{"compound": "C14H16F2O2", "space_group": "P-1", "method": "r2SCAN+rVV10", "electron effective mass at 21° from [1−10] [m_0]": 2.6, "electron effective mass at 7° from [110] [m_0]": 7.3, "effective electron mass at 6° to the ab-plane normal [m_0]": 27}